DFT-r2SCAN gives Hf4RuRh3 (P4/mmm) an ε″ (interband, 0.5 eV) of 50, an ε″ (interband, 0.75 eV) of 28, an ε″ (interband, 1 eV) of 13, an ε″ (interband, 1.25 eV) of 11, an ε″ (interband, 1.5 eV) of 14 and an ε″ (interband, 2 eV) of 9.9.
DFT-r2SCAN gives tetragonal BaSrLa2 (No. 99) an ε″ (interband, 0.5 eV) of 67, an ε″ (interband, 0.75 eV) of 48, an ε″ (interband, 1 eV) of 41, an ε″ (interband, 1.25 eV) of 34, an ε″ (interband, 1.5 eV) of 24 and an ε″ (interband, 2 eV) of 13.